Simulation summary

rocksalt BaO
functional: PBEsol, harmonic
upper bound over lower bound of the lowest phononic bandgap from DFT-PBEsol (taken as 1 without a gap): 1
E_ZPE from PBEsol phonons: 28.5 meV per atom
vibrational contribution to the entropy at T = 298 K from DFT-PBEsol: 74.2 J/(mol K)
measured: standard entropy 72 J/(mol K) (298.15 K)